{"compound": "tetragonal Fr₃OsF₇", "space_group": "No. 127", "method": "r²SCAN", "m(Os) [Bohr magnetons]": 1.02}